{"compound": "BaZnOTe", "space_group": "P3m1", "method": "HSE06", "volume of the conventional unit cell [Å³]": 103.4, "number of formula units Z": 1}
{"compound": "C₅FeSe₅", "space_group": "C2/c", "method": "r2SCAN+rVV10", "volume of the conventional unit cell [Å³]": 1081, "number of formula units Z": 4, "volume per atom [Å³]": 24.57}
{"compound": "SrW₂O₆ (strontium tungsten oxide)", "space_group": "Pnma", "method": "r2SCANh", "volume of the conventional unit cell (Z = 4) [Å³]": 469.1, "volume per atom [Å³]": 13.03}
{"compound": "BeAg2SiTe4", "space_group": "I-42m", "method": "r²SCAN", "volume of the conventional unit cell [Å³]": 452.0, "number of formula units Z": 2}
{"compound": "Ca4PCl5", "space_group": "C2/m", "method": "PBEsol", "volume of the conventional unit cell [Å³]": 535.0, "number of formula units Z": 2}
{"compound": "Ta₂CN", "space_group": "P3m1", "method": "PBEsol", "volume of the conventional unit cell (Z = 1) [Å³]": 53.11}
{"compound": "HgGa₂As₂ (mercury gallium arsenide)", "space_group": "Cmmm", "method": "LDA", "volume of the conventional unit cell (10 atoms) [Å³]": 196.7}
{"compound": "Mg2Hf2Zr", "space_group": "I4/mmm", "method": "r²SCAN", "volume of the conventional unit cell (Z = 2) [Å³]": 222.8, "volume per atom [Å³]": 22.28}
{"compound": "LaCr7O12", "space_group": "C2/m", "method": "PBE+U", "volume of the conventional unit cell (Z = 2) [Å³]": 426.4}
{"compound": "Ag₂ZnSiS₃Se", "space_group": "Cm", "method": "PBEsol", "volume of the conventional unit cell [Å³]": 334.4, "number of atoms in the cell": 16}
{"compound": "V4Rh", "space_group": "C2/m", "method": "PBEsol", "volume of the conventional unit cell (10 atoms) [Å³]": 129.6}
{"compound": "intermetallic SnPb₃", "space_group": "R3m", "method": "HISS", "volume of the conventional unit cell (hexagonal axes, 24 atoms) [Å³]": 938.0, "volume per atom [Å³]": 39.08}
{"compound": "Cu₂ThO₄ (copper thorium oxide)", "space_group": "I4₁/a", "method": "r2SCAN+U", "volume of the conventional unit cell (28 atoms) [Å³]": 333.8}
{"compound": "Al₂NP", "space_group": "P3m1", "method": "r2SCAN+D3(BJ)-ATM", "volume of the conventional unit cell [Å³]": 109.8, "number of formula units Z": 2}
{"compound": "Hf₆Al₃C₂N", "space_group": "C2/m", "method": "PBEsol", "volume of the conventional unit cell [Å³]": 382.9, "number of atoms in the cell": 24, "volume per atom [Å³]": 15.96}
{"compound": "La₂InTe (lanthanum indium telluride)", "space_group": "R-3m", "method": "PBEsol", "volume of the conventional unit cell (hexagonal axes) [Å³]": 399.3, "number of atoms in the cell": 12}